{"formula": "hafnium zirconate (HfZrO₄)", "sg": "Pc", "case": "(La_Hf + Ti_Hf) complex, an ordered alloy", "xc": "HSE", "pairing energy (Fermi level in the middle of the gap, energy cost of separating the pair) [eV]": 0.26, "pairing energy (Fermi level at the conduction band minimum, energy cost of separating the pair) [eV]": -0.19, "pairing energy (neutral pair from neutral constituents, energy cost of separating the pair) [eV]": 0.34}